formula & space group & theory & remark & total magnetization [μB per formula unit] \\
\hline
CaVO$_3$ (calcium vanadium oxide) & Imma & DFT (r2SCAN) & - & 1.0 \\
Zr$_4$P$_3$ (zirconium phosphide) & R$\bar{3}$m & r2SCAN+rVV10 & - & 0.00 \\
Zr-Ga compound Zr$_3$Ga$_2$ & P4/mbm & DFT (r2SCAN) & - & 0.00 \\
MnAuF3 & P21/c & r2SCAN+U & the magnetic order is undecided & 4.13 \\
Cu$_2$MnSnTe$_4$ (copper manganese tin telluride) & I$\bar{4}$2m & DFT (r2SCAN) & other calculations of this phase find no net moment & 4.89 \\
SrCu3Rh4O12 & Im-3 & r2SCAN+U & - & 7.0 \\
Ti-Nb compound Ti$_3$Nb & I4/mmm & DFT (r2SCAN) & - & 0.98 \\
RbThF$_5$ (rubidium thorium fluoride) & P2$_1$/c & PBE0 & - & 0.00 \\
K$_2$AgEuCl$_6$ (potassium silver europium chloride) & R$\bar{3}$m & r2SCAN+rVV10 & - & 6.0 \\
Li$_2$BaSi$_3$ (lithium barium silicide) & P6/mmm & DFT (r2SCAN) & - & 0.00 \\
Fe$_2$CoGe (iron cobalt germanide) & P4/mmm & DFT-PBEsol & - & 5.09 \\
Ga$_7$Sb$_5$Se$_2$I$_2$ & Imm2 & r2SCAN+rVV10 & - & 0.00 \\
MgOsSi (magnesium osmium silicide) & I4mm & DFT (r2SCAN) & - & 0.00 \\
plattnerite (lead(IV) oxide) & - & DFT (r2SCAN) & - & 0.00 \\
CrSCl (chromium thiochloride) & P$\bar{3}$ & r2SCAN+rVV10 & the magnetic order is undecided & 3.0 \\
IrAsS & Pmn2$_1$ & r2SCAN+rVV10 & - & 0.00 \\
Ag$_8$Cd$_3$Zn$_{12}$Ga$_8$SnS$_{32}$ & P1 & HSEsol & - & 0.00 \\
BiMn$_2$PaO$_8$ (bismuth manganese protactinium oxide) & I$\bar{4}$m2 & r2SCAN+U & - & 0.00 \\
Ac$_3$NiAs$_6$ (actinium nickel arsenide) & P2$_1$/m & DFT (r2SCAN) & - & 0.00 \\
Y3SbO6 & I213 & hybrid DFT (HSE06) & - & 0.00 \\
Li3LuO3 & C2/c & HSEsol & - & 0.00 \\
Mn-Co-In compound Mn$_2$CoIn & F$\bar{4}$3m & DFT-PBEsol & doubtful; another spin order may be lower & 1.95 \\
Y-Sc-Ni compound Y$_3$Sc$_5$Ni$_8$ & Pm$\bar{3}$m & DFT (r2SCAN) & - & 0.00 \\
Fe$_5$RhN$_4$ (iron rhodium nitride) & P$\bar{4}$m2 & DFT (r2SCAN) & - & 3.69 \\